DFT results

Task: estimate the r²SCAN result for La₃GdN₄ [P1, #1].
Answer: conduction-band effective mass 0.87 m₀

Q: What does r2SCAN with HSE06 band edges give for substitutional N on the O site (N_{O}) in CaTe₃O₈ [C2/c, #15] (8f site at (0.1, 0.09, 0.41))?
A: The 0–0 transition energy for electron capture starting from charge state 0 is 2.39 eV, the Franck-Condon shift dFC for capture of an electron by a center of charge 0 is 1.27 eV, the ⟨ħω⟩ (e⁻ capture, initial q = 0) is 48 meV, the S (Huang–Rhys, lower bound) for e⁻ capture at q = 0 is 26.2, the classical electron capture barrier for charge state 0 is 0.25 eV and the free-to-bound emission peak (radiative electron capture, initial q = 0) is 1.12 eV.

Q: What does r²SCAN give for MgAgGa₆ [Cmmm, #65]?
A: The principal EFG component Vzz at the Mg site is 0.39 ×10²¹ V/m², the EFG asymmetry parameter η at the Mg site is 0.37, the modulus of the magnesium nuclear quadrupole coupling e²Qq/h is 1.90 MHz, the highest Mg NQR frequency is 0.556 MHz, the principal EFG component Vzz at the Ag site is 3.91 ×10²¹ V/m² and the EFG asymmetry parameter η at the Ag site is 0.79.

Task: estimate the r²SCAN result for Y₄CoAg [C2/c, #15].
Answer: g(EF) 0.75 per eV per atom